Computed values

Pb4InTe5 [I4/mmm] was studied in r²SCAN+rVV10, where its unit cell volume (20 atoms) equals 669.2 Å³.

NbSiC2 [P3m1] was studied in PET-OMat-S (machine-learned potential), where its conventional cell volume (16 atoms) equals 199.3 Å³.